We ran DFT (r2SCAN) on Y5Mg in Cm and found that its elastic constant (C11) is 69.4 GPa, its elastic constant (C12) is 23.0 GPa, its elastic constant (C13) is 24.4 GPa, its elastic constant (C22) is 68.3 GPa, its elastic constant (C23) is 32.8 GPa and its elastic constant (C33) is 61.0 GPa. We ran hybrid DFT (HSE06) on La in place of Ti at the interface of TiSi(111) on Si(001) (1.12×10¹⁴ per cm²) (remark: an idealized interface; the same calculation in r2SCAN failed its lab check) and found that its segregation energy (from the interior of TiSi) is -2.97 eV and its shift of the electron barrier (doped less clean) is 0.00 eV.